First-principles data

Within Boltzmann equation in r2SCAN+rVV10, Ba$_{2}$Ge$_{4}$Te$_{3}$Se$_{7}$ [#155] (temperature: 300) is found to have an average lattice thermal conductivity at 300 K (r2SCAN+rVV10) of 0.23 W/(m K), a lowest directional κ$_{L}$ at 300 K (r2SCAN, phonon BTE) of 0.22 W/(m K), a lattice thermal conductivity anisotropy ratio κ$_{max}$/κ$_{min}$ at 300 K (BTE, r2SCAN) of 1.08, an average phonon linewidth-to-frequency ratio at 300 K from the Boltzmann transport equation with r2SCAN of 6.46 % and a relative coherence contribution to the lattice thermal conductivity at 300 K (BTE, r2SCAN) of 59.61 %.